Simulation summary

Crystal & Space group & Functional & Result \\
\hline
HgKAs & P4/nmm & r2SCAN meta-GGA & unit cell volume (Z = 2) 168.6 Å³; volume per atom 28.10 Å³ \\
3R-CuLaO$_{2}$ & - & r2SCAN meta-GGA & cell volume V (hexagonal axes, 12 atoms) 217.0 Å³ \\
GaAlCoY & Cmc2$_{1}$ & r2SCAN meta-GGA & unit cell volume 278.0 Å³; number of atoms in the cell 16 \\
Mg$_{3}$AuAg$_{2}$Y$_{3}$ & Amm2 & DFT (PBEsol) & cell volume 401.5 Å³; number of formula units Z 2 \\
Ir & Fd$\bar{3}$m & MEAM (force field) & cell volume V (24 atoms) 359.7 Å³ \\
KGaSe2 & I-42d & PET-MAD-S 1.6 (machine-learned potential) & volume of the conventional unit cell 462.0 Å³; number of formula units Z 4 \\
Ru$_{2}$ZrMg & Fm$\bar{3}$m & r2SCAN meta-GGA & unit cell volume (Z = 4) 256.0 Å³; volume per atom 16.00 Å³ \\
MoSnSe$_{4}$ & P2$_{1}$/m & PBE+D3(BJ) & cell volume 270.9 Å³; number of atoms in the cell 12 \\